AuGe₃La₂Zn₄ (space group P4̄m2) by DFT-r2SCAN → cell volume per atom 19.8 A^3/atom
Cu₂O₂ScSe₂Y (space group P4mm) by DFT-r2SCAN → cell volume per atom 15.6 A^3/atom
As₂Pd₅Sr (space group Immm) by DFT-r2SCAN → real relative permittivity (n² − k²) at 633 nm -0.44, ε_2 at 633 nm 14
HgPb₃SSe₃ (space group Pm), on the lattice of Cd3HgSSe3 by DFT-HSE06 → computed minimum direct band gap 1.025 eV, median photon energy of the optical transitions 3.987 eV